Calculated properties

Within r2SCAN+rVV10, Al3 Bi1 Te3 [R3̄m] is found to have a modulus of rigidity of 13 GPa and a Young's modulus (Y) of 32 GPa.
Within r2SCAN meta-GGA, SrInS2Cl [C2/m] (on the lattice of SrBiS2Cl) is found to have a lowest Γ-point phonon frequency excluding acoustic modes (imaginary reported as negative) of -43.31 cm^-1, an average ε_∞ of 4.382 and an isotropically averaged refractive index n(λ → ∞) of 2.093.
Within r2SCAN, from the Fermi surface, As1 Ga1 La2 [Cmcm] is found to have a directionally averaged Drude plasma energy of 2.15 eV.
crystalline NbTi in contact with ZrO₂ was studied in r2SCAN with HSE06 band edges (remark: a learned potential made the glass; doubtful), where its φ_Bp equals 4.16 eV.
Within HSE06 + spin-orbit coupling, O3 Sb1 Y3 [C2/m] is found to have an intrinsic Seebeck coefficient along the direction of highest electrical conductivity at 600 K of 812 μV K⁻¹, an intrinsic Seebeck coefficient along the direction of highest electrical conductivity at 900 K of 570 μV K⁻¹, an undoped Seebeck coefficient along the second-best conducting direction at 600 K of -26 μV K⁻¹, an undoped Seebeck coefficient along the second-best conducting direction at 900 K of -59 μV K⁻¹, a S (undoped, third-best conducting axis, 600 K) of 40 μV K⁻¹ and a S (undoped, third-best conducting axis, 900 K) of -53 μV K⁻¹.
Cu1 La3 Pd2 [P4/mmm] was studied in r2SCAN meta-GGA, where its unscreened plasma frequency equals 4.13 eV, its rms electron group velocity at E_F equals 4.87 ×10⁵ m/s, its figure of merit ρ_0λ equals 15.0 ×10⁻¹⁶ Ω m², its smallest principal plasma frequency equals 3.58 eV, its largest principal plasma frequency equals 4.38 eV and its ρ_0λ along the best axis equals 13.1 ×10⁻¹⁶ Ω m².
cobalt antimony sulfide [P2₁3] was studied in r2SCAN meta-GGA, where its minimum Co–S interatomic distance equals 2.34 Å and its minimum Sb–S interatomic distance equals 2.51 Å.
Within r2SCAN+U, a randomly mixed alloy of Sr₂V₀.₇₅Ru₀.₂₅O₄ [I4/mmm] (remark: One of its two starts of the spins gave no result, and may have been far lower, so its energies are only upper limits) is found to have a volume of 13.4 A^3/atom.
The point defect C_O in cassiterite (tin dioxide) was studied in HSE06 hybrid DFT (remark: C_O(+6) may not be converged; the host may rearrange around C_O(+6)), where its metastable charge-state transition level (+6/+5) referenced to the VBM equals 1.32 eV and its metastable charge-state transition level (+6/+5) under the CBM equals 1.53 eV.
The point defect V_Ca in parawollastonite (calcium metasilicate) (site 4e at 0.03 0.12 0.25) was studied in r2SCAN with HSE06 band edges, where its ZPL of the conduction-band-to-defect transition (initial charge state -1) equals 4.19 eV, its Franck–Condon shift for electron capture at charge -1 equals 1.38 eV, its ⟨ħω⟩ (e⁻ capture, initial q = -1) equals 84 meV, its lower limit on the Huang–Rhys factor for electron capture by a center of charge -1 equals 16.4, its classical barrier height E_b for radiationless electron capture at defect charge -1 equals 1.43 eV and its peak emission energy E_em for electron capture at charge -1 (if radiative) equals 2.81 eV.
Within r2SCAN+rVV10, Ce1 Cl3 H9 N3 [P1̄] is found to have a volume of 13.2 A^3/atom.
Negative charge carriers (e⁻) in La4 N2 Se3 [C2/c] was studied in r2SCAN + spin-orbit coupling, where its S at carrier concentration 1e+18 cm⁻³ and T = 600 K equals -640 μV K⁻¹, its S at carrier concentration 1e+19 cm⁻³ and T = 600 K equals -441 μV K⁻¹, its S at carrier concentration 1e+20 cm⁻³ and T = 600 K equals -244 μV K⁻¹ and its S at carrier concentration 1e+21 cm⁻³ and T = 600 K equals -60 μV K⁻¹.